First-principles data

r²SCAN run on Ni2Ga3 (P-3m1) finished: optical dielectric constant (real part, 633 nm) = 3.9, imaginary part of the dielectric constant at a wavelength of 633 nm = 17
r²SCAN run on Pd4SnSr2Zn3 (P-4m2) finished: optical dielectric constant (real part, 633 nm) = -9.9, imaginary part of the dielectric constant at a wavelength of 633 nm = 12
r²SCAN run on AgFeZn2 (P4/mmm) finished: optical dielectric constant (real part, 633 nm) = -6.8, imaginary part of the dielectric constant at a wavelength of 633 nm = 23
r²SCAN run on AuNNbTi2 (P4/mmm) finished: optical dielectric constant (real part, 633 nm) = 2.2, imaginary part of the dielectric constant at a wavelength of 633 nm = 28
r²SCAN run on ScIrGa4Al (P4/mmm) finished: optical dielectric constant (real part, 633 nm) = -2.9, imaginary part of the dielectric constant at a wavelength of 633 nm = 20
r²SCAN run on Ni2Sn4Sr3 (C2/m) finished: optical dielectric constant (real part, 633 nm) = 1.9, imaginary part of the dielectric constant at a wavelength of 633 nm = 13
r²SCAN run on LaRu2Ta (P4/mmm) finished: optical dielectric constant (real part, 633 nm) = -0.70, imaginary part of the dielectric constant at a wavelength of 633 nm = 25
r²SCAN run on Sc3RhIn2 (Cmmm) finished: optical dielectric constant (real part, 633 nm) = 2.1, imaginary part of the dielectric constant at a wavelength of 633 nm = 16
r²SCAN run on GeHf2Sb (R3m) finished: optical dielectric constant (real part, 633 nm) = 9.3, imaginary part of the dielectric constant at a wavelength of 633 nm = 18
r²SCAN run on Al3Mg3RhSi2 (P-62m) finished: optical dielectric constant (real part, 633 nm) = 5.3, imaginary part of the dielectric constant at a wavelength of 633 nm = 24
r²SCAN run on In4PdZr5 (P4/mmm) finished: optical dielectric constant (real part, 633 nm) = 2.8, imaginary part of the dielectric constant at a wavelength of 633 nm = 16
r²SCAN run on AgZnIn (P3m1) finished: optical dielectric constant (real part, 633 nm) = -21, imaginary part of the dielectric constant at a wavelength of 633 nm = 16
r²SCAN run on BHf4In2N (P-3m1) finished: optical dielectric constant (real part, 633 nm) = 1.9, imaginary part of the dielectric constant at a wavelength of 633 nm = 20
r²SCAN run on Al2Ba2Ge2P (C2/m) finished: optical dielectric constant (real part, 633 nm) = 9.2, imaginary part of the dielectric constant at a wavelength of 633 nm = 10
r²SCAN run on CuIn4PdSr2 (Amm2) finished: optical dielectric constant (real part, 633 nm) = -1.5, imaginary part of the dielectric constant at a wavelength of 633 nm = 16
r²SCAN run on ZrSi2-type Ge2Hf finished: optical dielectric constant (real part, 633 nm) = 5.6, imaginary part of the dielectric constant at a wavelength of 633 nm = 27